Task: estimate the DFT (r2SCAN) result for Bi2Re3O12 (space group Aea2, no. 41).
Answer: magnetic moment 0.0 μB/atom

Q: What does DFT (r2SCAN) give for Ba2Cu2AlF12 (space group P-1, no. 2)?
A: The magnetic moment is 0.0 μB/atom.